FeVSb in P63/mmc by DFT-r2SCAN (remark: doubtful: the cells may be in different spin or electronic states, so their differences needn't come from the stated change; other calculations of this phase find no net moment) => net moment 2.36 μB per formula unit
Al4InAgSe8 in C2 by DFT-r2SCAN => total spin moment 0.00 μB per formula unit